Calculated properties

## monoclinic ordered Y3PSe1.5S0.5 (space group C2/m)
DFT (r2SCAN) results
hull distance: 3 meV per atom
cohesive energy: 5.59 eV atom⁻¹
Fermi-level density of states: 0.31 per eV per atom
Sommerfeld constant without mass enhancement: 4.32 mJ/(mol K²)
volumetric mass density: 5.16 g/cm^3

## hexagonal La6AuIn2 (space group P-62m)
DFT (r2SCAN) results
hull distance: 31 meV per atom
cohesive energy: 4.04 eV atom⁻¹
Fermi-level density of states: 1.01 per eV per atom
Sommerfeld constant without mass enhancement: 21.51 mJ/(mol K²)
volumetric mass density: 7.10 g/cm^3
E_form (SOC): -0.521 eV atom⁻¹

## rhombohedral Gd2Fe17 (space group R-3m)
DFT (r2SCAN) results
hull distance: 5 meV per atom
cohesive energy: 4.60 eV atom⁻¹
Fermi-level density of states: 0.47 per eV per atom
Sommerfeld constant without mass enhancement: 21.3 mJ/(mol K²)
volumetric mass density: 7.98 g/cm^3
experiment: density = 8.024 g/cm³ (Th2Zn17 type, X-ray density)

## tetragonal Y3Rh2In (space group P4/mmm)
DFT (r2SCAN) results
hull distance: 29 meV per atom
cohesive energy: 5.06 eV atom⁻¹
Fermi-level density of states: 0.48 per eV per atom
Sommerfeld constant without mass enhancement: 6.84 mJ/(mol K²)
volumetric mass density: 7.32 g/cm^3

## cubic NaEuTl2 (space group Fm-3m)
DFT (r2SCAN) results
hull distance: 0.0 meV per atom
cohesive energy: 2.22 eV atom⁻¹
Fermi-level density of states: 0.56 per eV per atom
Sommerfeld constant without mass enhancement: 5.24 mJ/(mol K²)
volumetric mass density: 8.54 g/cm^3
E_form (SOC): -0.411 eV atom⁻¹

## orthorhombic FeCo6Ni5 (space group Immm)
DFT (r2SCAN) results
hull distance: 46 meV per atom
cohesive energy: 4.70 eV atom⁻¹
Fermi-level density of states: 0.85 per eV per atom
Sommerfeld constant without mass enhancement: 24.0 mJ/(mol K²)
volumetric mass density: 9.04 g/cm^3

## orthorhombic Sr6Ag2Ga (space group Fmmm)
DFT (r2SCAN) results
hull distance: 27 meV per atom
cohesive energy: 2.37 eV atom⁻¹
Fermi-level density of states: 0.68 per eV per atom
Sommerfeld constant without mass enhancement: 14.40 mJ/(mol K²)
volumetric mass density: 3.97 g/cm^3

## cubic Sc12Pt6Bi (space group Im-3)
DFT (r2SCAN) results
hull distance: 142 meV per atom
cohesive energy: 5.37 eV atom⁻¹
Fermi-level density of states: 0.55 per eV per atom
Sommerfeld constant without mass enhancement: 24.7 mJ/(mol K²)
volumetric mass density: 7.80 g/cm^3
E_form (SOC): -0.897 eV atom⁻¹

## EuRh3B2 (space group P6/mmm)
DFT (r2SCAN) results
hull distance: 0.0 meV per atom
cohesive energy: 5.82 eV atom⁻¹
Fermi-level density of states: 0.42 per eV per atom
Sommerfeld constant without mass enhancement: 6.00 mJ/(mol K²)
volumetric mass density: 10.04 g/cm^3

## MnScBr6 (space group C2/m)
r2SCAN+U+rVV10 results
hull distance: 102 meV per atom
Fermi-level density of states: 0.31 per eV per atom
Sommerfeld constant without mass enhancement: 5.76 mJ/(mol K²)
volumetric mass density: 4.28 g/cm^3

## tetragonal Y2Cu3ZnGe4 (space group P-4m2)
DFT (r2SCAN) results
hull distance: 35 meV per atom
cohesive energy: 4.19 eV atom⁻¹
Fermi-level density of states: 0.22 per eV per atom
Sommerfeld constant without mass enhancement: 5.3 mJ/(mol K²)
volumetric mass density: 7.04 g/cm^3

## ZrSb (space group P63/mmc)
r2SCAN+rVV10 results
hull distance: 32 meV per atom
cohesive energy: 5.19 eV atom⁻¹
Fermi-level density of states: 0.39 per eV per atom
Sommerfeld constant without mass enhancement: 1.86 mJ/(mol K²)
volumetric mass density: 7.15 g/cm^3
E_form (SOC): -0.807 eV atom⁻¹

## monoclinic Sc5Te (space group Cm)
DFT (r2SCAN) results
hull distance: 123 meV per atom
cohesive energy: 4.08 eV atom⁻¹
Fermi-level density of states: 0.71 per eV per atom
Sommerfeld constant without mass enhancement: 10.02 mJ/(mol K²)
volumetric mass density: 4.05 g/cm^3
E_form (SOC): -0.339 eV atom⁻¹

## monoclinic FeRuRh3 (space group P2_1/m)
DFT (r2SCAN) results
hull distance: 77 meV per atom
cohesive energy: 5.48 eV atom⁻¹
Fermi-level density of states: 0.92 per eV per atom
Sommerfeld constant without mass enhancement: 10.80 mJ/(mol K²)
volumetric mass density: 11.49 g/cm^3

## tetragonal YbZn11 (space group I4_1/amd)
DFT (r2SCAN) results
hull distance: 0.0 meV per atom
cohesive energy: 1.73 eV atom⁻¹
Fermi-level density of states: 0.21 per eV per atom
Sommerfeld constant without mass enhancement: 5.9 mJ/(mol K²)
volumetric mass density: 8.08 g/cm^3
E_form (SOC): -0.216 eV atom⁻¹

## NbMoB2 (space group Amm2)
DFT (r2SCAN) results
hull distance: 0.0 meV per atom
cohesive energy: 6.80 eV atom⁻¹
Fermi-level density of states: 0.39 per eV per atom
Sommerfeld constant without mass enhancement: 3.64 mJ/(mol K²)
volumetric mass density: 8.07 g/cm^3